First-principles data

Ca2PtGaN in P4/mmm by hybrid DFT (HSE06) -> conventional cell volume (Z = 1) 95.34 Å³
tetragonal MgCd5Pt4Au2 in I4/mmm by r2SCAN+SOC -> conventional cell volume 414.6 Å³, number of formula units Z 2
monoclinic BaSrPd4Sb4 in C2/m by PET-OMAD-S (machine-learned potential) -> conventional cell volume 473.5 Å³, number of formula units Z 2
tetragonal Ti2As3Se in P4mm by DFT (r2SCAN) -> conventional cell volume 104.1 Å³, number of atoms in the cell 6
monoclinic La2BN4 in C2/m by DFT (r2SCAN) -> conventional cell volume (Z = 2) 222.2 Å³
tetragonal NaCuTe in P4/nmm by DFT (r2SCAN) -> conventional cell volume 135.2 Å³, number of formula units Z 2
orthorhombic ordered Ba0.5Ca0.5NiRuGe2 in C222 by MACE-MPA-0 (machine-learned potential) -> conventional cell volume 384.2 Å³, number of atoms in the cell 20
Rb2ZrBr6 in I4/m by DFT (LDA) -> conventional cell volume 551.7 Å³, number of atoms in the cell 18
alpha-PbO2-type tin dioxide by r2SCAN+rVV10 -> conventional cell volume (12 atoms) 141.4 Å³
Cs4TeHI in I4mm by PET-OMat-S (machine-learned potential) -> conventional cell volume 692.9 Å³, number of formula units Z 2
hexagonal TaAl in P63/mmc by EAM (force field) (remark: doubtful: it relaxed to a cell whose proportions differ from the given one's by over 8%) -> conventional cell volume 70.29 Å³, number of atoms in the cell 4
Cu2WO4 in I41/amd by r2SCAN+U -> conventional cell volume 370.2 Å³, number of formula units Z 4, volume per atom 13.22 Å³